First-principles data

Task: estimate the r2SCAN+rVV10 result for Rb₂NaNbS₄ (space group P1̄).
Answer: stiffness coefficient c44 10.2 GPa, stiffness coefficient c55 9.7 GPa, stiffness coefficient c66 7.8 GPa, stiffness coefficient c14 -0.6 GPa, stiffness coefficient c15 -1.5 GPa and stiffness coefficient c16 -1.3 GPa

Q: What does r2SCAN+rVV10 give for C₆H₁₂F₆O₈S₄Sr (space group C2/c)?
A: The stiffness coefficient c44 is 9.6 GPa, the stiffness coefficient c55 is 9.3 GPa, the stiffness coefficient c66 is 6.1 GPa, the stiffness coefficient c15 is -0.1 GPa, the stiffness coefficient c25 is -1.1 GPa and the stiffness coefficient c35 is -2.4 GPa.

Q: What does r²SCAN give for Sc₂MgPd₄Al (space group R3̄m)?
A: The stiffness coefficient c11 is 188 GPa, the stiffness coefficient c12 is 98.1 GPa, the stiffness coefficient c13 is 89.1 GPa, the stiffness coefficient c33 is 196 GPa, the stiffness coefficient c44 is 34.4 GPa and the stiffness coefficient c14 is -12.7 GPa.

Q: What does r²SCAN give for CoIrS₄ (space group P2₁/c)?
A: The stiffness coefficient c11 is 307 GPa, the stiffness coefficient c12 is 45.0 GPa, the stiffness coefficient c13 is 47.8 GPa, the stiffness coefficient c22 is 313 GPa, the stiffness coefficient c23 is 58.7 GPa and the stiffness coefficient c33 is 310 GPa.

Q: What does r2SCAN+rVV10 give for Na₂AuSb (space group Cmcm)?
A: The stiffness coefficient c44 is 29.5 GPa, the stiffness coefficient c55 is 11.6 GPa and the stiffness coefficient c66 is 8.5 GPa.

Task: estimate the r²SCAN result for GdRuO₄ (space group P1̄).
Answer: stiffness coefficient c45 -8.3 GPa, stiffness coefficient c46 -3.7 GPa and stiffness coefficient c56 -11.9 GPa

Q: What does r²SCAN give for ordered Ga₀.₂₅Al₀.₇₅N (space group Cm)?
A: The stiffness coefficient c44 is 125 GPa, the stiffness coefficient c55 is 137 GPa, the stiffness coefficient c66 is 119 GPa, the stiffness coefficient c15 is 16.4 GPa, the stiffness coefficient c25 is -15.3 GPa and the stiffness coefficient c35 is -14.3 GPa.

Task: estimate the r2SCAN+rVV10 result for CaYAuTe3 (space group P21/m).
Answer: stiffness coefficient c11 59.0 GPa, stiffness coefficient c12 24.5 GPa, stiffness coefficient c13 32.8 GPa, stiffness coefficient c22 91.1 GPa, stiffness coefficient c23 28.0 GPa and stiffness coefficient c33 67.2 GPa

Q: What does r2SCAN+U give for cobalt chromate (space group Pnma)?
A: The stiffness coefficient c11 is 80.0 GPa, the stiffness coefficient c12 is 2.4 GPa, the stiffness coefficient c13 is 25.8 GPa, the stiffness coefficient c22 is 97.6 GPa, the stiffness coefficient c23 is 11.3 GPa and the stiffness coefficient c33 is 71.4 GPa.

Task: estimate the r²SCAN result for Ca₄AgInN₂ (space group Amm2).
Answer: stiffness coefficient c44 26.0 GPa, stiffness coefficient c55 13.7 GPa and stiffness coefficient c66 29.6 GPa

Task: estimate the r2SCAN+rVV10 result for Cs2CeSc2Se6 (space group C2/m).
Answer: stiffness coefficient c46 6.4 GPa

Q: What does r2SCAN+rVV10 give for YSe₃ (space group C2)?
A: The stiffness coefficient c44 is 13.2 GPa, the stiffness coefficient c55 is 20.4 GPa, the stiffness coefficient c66 is 5.6 GPa, the stiffness coefficient c15 is -7.2 GPa, the stiffness coefficient c25 is -5.9 GPa and the stiffness coefficient c35 is -2.4 GPa.